According to DFT (r2SCAN), a neutral titanium interstitial (Ti_i) in ScTi2VO6 (scandium titanium vanadium oxide) in R3, no. 146 (periodic cell with 40 atoms) (remark: doubtful: the cells may be in different spin or electronic states, so their differences needn't come from the stated change) has a spin polarisation near the Fermi level of -66.22 % and a net spin moment of the cell of 4.003 μB. At the r2SCAN+SOC level, Cs2HgBr (cesium mercury bromide) in Cmcm, no. 63 shows a density of states within about 0.4 eV of the Fermi level of 0.419 states/eV per atom. According to DFT (r2SCAN), beryllium in an interstitial position (Be_i) in Ni7PtSi8 (nickel platinum silicide) in P-1, no. 2 (remark: sensitive to the k-mesh) has a binding energy of one added Be atom of -0.94 eV. According to DFT (r2SCAN), Sr2Cu4BiSb3 in P-4m2 has a calculated band gap of 0.0 eV.